Computed values

| crystal | space group | method | magnetization M [Bohr magnetons per atom] |
|---|---|---|---|
| Co2Cu2Al | I4/mmm, #139 | DFT (LDA) | 0.23 |
| Zn3Ti2O7 | Cmc21, #36 | DFT-HSE06 | 0.00 |